Computed values

r²SCAN predicts that a configurationally random alloy of Sc5Ge2.25Ga0.75 (space group P6_3/mcm, no. 193) has a ΔHf of -0.8 eV per atom.